Simulation summary

Calculations on Pt2MnGa in I4/mmm with DFT-r2SCAN yield a d(log moment)/d(log volume) of 0.36 and a bulk modulus under hydrostatic loading of 190 GPa.
Calculations on Mn₂Pd₈Te in C2/m with DFT-r2SCAN yield a d(log moment)/d(log volume) of 0.30 and a bulk modulus under hydrostatic loading of 148 GPa.